Calculated properties

At the PBEsol+DMFT level, Mo3Sb2Ta3 (space group R32, #155) shows an electronic heat capacity coefficient of 10.632 mJ/(mol K²).
According to PBEsol+DMFT, Al2AuNb (space group P4/mmm, #123) has an electronic heat capacity coefficient of 3.600 mJ/(mol K²).
At the PET-OMAD-S (machine-learned potential) level, CuPtY2 (space group Fm-3m, #225) shows a wavenumber of the lowest-lying optical phonon at the Brillouin zone centre (negative if imaginary) of 72.29 cm⁻¹, an average linear CTE at room temperature of 12.16 ppm/°C, a mean Gruneisen parameter ⟨γ⟩ (300 K) of 1.807, a heat capacity at constant pressure (300 K) of 99.04 J/(mol K) and a S(298.15 K) of 172.72 J/(mol K).
According to r2SCAN, Y2CoPt (space group Amm2) has a hull distance of 98 meV/atom, an atomization energy per atom of 5.33 eV per atom, a DOS at the Fermi level of 0.79 per eV per atom, a bare Sommerfeld coefficient of 7.48 mJ/(mol K²), a D_calc of 8.20 g cm⁻³ and an energy of formation including the spin-orbit interaction of -0.664 eV per atom.
According to r2SCAN, CoSnTi (space group Pnma, #62) has a hull distance of 122 meV/atom, an atomization energy per atom of 4.47 eV per atom, a DOS at the Fermi level of 0.48 per eV per atom, a bare Sommerfeld coefficient of 3.39 mJ/(mol K²), a D_calc of 7.52 g cm⁻³ and an energy of formation including the spin-orbit interaction of -0.249 eV per atom.
At the r2SCAN level, RuNbO4 (space group I41md) shows a heat capacity at 50 K and constant volume of 11.4 J/(mol K), a heat capacity at 100 K and constant volume of 39.0 J/(mol K), a heat capacity at 200 K and constant volume of 85.8 J/(mol K), a heat capacity at 298 K and constant volume of 111.6 J/(mol K), a heat capacity at 600 K and constant volume of 137.4 J/(mol K) and a heat capacity at 1000 K and constant volume of 145.2 J/(mol K).
According to r2SCAN, Sc2InAl (space group Pmmm) has a hull distance of 14 meV/atom, an atomization energy per atom of 4.01 eV per atom, a DOS at the Fermi level of 0.51 per eV per atom, a bare Sommerfeld coefficient of 4.76 mJ/(mol K²) and a D_calc of 4.63 g cm⁻³.
According to r2SCAN, CHfMgZr2 (space group P4/mmm, #123) has a hull distance of 74 meV/atom, an atomization energy per atom of 5.81 eV per atom, a DOS at the Fermi level of 0.45 per eV per atom, a bare Sommerfeld coefficient of 5.30 mJ/(mol K²), a D_calc of 6.90 g cm⁻³ and an energy of formation including the spin-orbit interaction of -0.394 eV per atom.